CaMg2Cu3As3 in P4/nmm | hybrid DFT (HSE06) | cell volume (18 atoms): 318.1 Å³ | volume per atom: 17.67 Å³
ScPS4 in C2/m | r²SCAN+D4 | cell volume (24 atoms): 546.5 Å³
Ti2RuIr in P4/mmm | DFT (r2SCAN) | cell volume (4 atoms): 58.52 Å³
LiScI4 in P2/m | PET-OMAD-S+D3(BJ) (machine-learned potential) | cell volume (Z = 1): 181.7 Å³
face-centered cubic Li | r²SCAN+rVV10 | cell volume: 81.47 Å³ | number of atoms in the cell: 4
α-TiPt | SG4 | cell volume (Z = 2): 60.37 Å³
Sc4BiPSe2 in P2/m | DFT (r2SCAN) | cell volume: 173.4 Å³ | number of atoms in the cell: 8 | volume per atom: 21.68 Å³
W3Ta2NbAl2 in Pm | DFT-PBEsol | cell volume: 128.3 Å³ | number of formula units Z: 1
Na2ClBr in P4/mmm | DFT-PBEsol | cell volume: 96.11 Å³ | number of formula units Z: 1 | volume per atom: 24.03 Å³
In2PAs in R3m | PET-OMAD-S (machine-learned potential) | cell volume (hexagonal axes): 643.0 Å³ | number of atoms in the cell: 24
PdPtAg7 in P-6 | EAM (force field) | cell volume (Z = 1): 149.4 Å³
Mn2WO7 in Immm | r²SCAN+U+rVV10 | cell volume (Z = 2): 219.4 Å³ | volume per atom: 10.97 Å³
Ir2S3 in Pbcn | BEEF-vdW | cell volume (20 atoms): 324.2 Å³ | volume per atom: 16.21 Å³
AlSb in Pa-3 | MACE-MPA-0 (machine-learned potential) | cell volume: 444.5 Å³ | number of formula units Z: 8
Cs2NaCrF5 in P4/mmm | DFT (r2SCAN) | cell volume: 169.1 Å³ | number of formula units Z: 1
PdInSn in P42/mmc | DFT-PBEsol | cell volume: 130.9 Å³ | number of atoms in the cell: 6 | volume per atom: 21.81 Å³
Cd2MgZnO4 in P1 | DFT (r2SCAN) | cell volume (16 atoms): 222.8 Å³
Li2MgGeTe4 in I-4 | DFT (r2SCAN) | cell volume (Z = 2): 504.0 Å³
La2ZnRuO6 in P2_1/m | DFT (r2SCAN) | cell volume: 503.6 Å³ | number of atoms in the cell: 40
Mo5CoRh6 in Immm | DFT (r2SCAN) | cell volume (Z = 2): 340.3 Å³
Ti4AuAsN2 in P-6m2 | MACE-MPA-0 (machine-learned potential) | cell volume (Z = 1): 106.3 Å³
Sc2SbSe in Pmmn | DFT (r2SCAN) | cell volume (8 atoms): 187.0 Å³ | volume per atom: 23.38 Å³
Sr2TiNbO6 in I4/m | BLYP | cell volume: 263.3 Å³ | number of formula units Z: 2
LaYRh6Sn4 in P6/mmm | vdW-DF2 | cell volume (12 atoms): 267.2 Å³
InRuO3 in P2/c | DFT (r2SCAN) | cell volume (80 atoms): 909.6 Å³
NaYPaS4 in Imma | r²SCAN+rVV10 | cell volume: 761.0 Å³ | number of atoms in the cell: 28 | volume per atom: 27.18 Å³
RbGeCl3 in P21/m | PET-MAD-S 1.6 (machine-learned potential) | cell volume: 313.5 Å³ | number of formula units Z: 2
B4AlP3As2 in Imm2 | PET-OMAD-S (machine-learned potential) | cell volume: 279.1 Å³ | number of formula units Z: 2
AgSn in P-3m1 | DFT (r2SCAN) | cell volume (Z = 2): 89.82 Å³
AlWO4 in Pmn2_1 | r²SCAN+U | cell volume (24 atoms): 260.6 Å³ | volume per atom: 10.86 Å³
Al2NbVTe6 in P3m1 | r²SCAN+rVV10 | cell volume (40 atoms): 1153 Å³
Ga4Al4P3As5 in Cm | PBE0 | cell volume: 702.0 Å³ | number of formula units Z: 2 | volume per atom: 21.94 Å³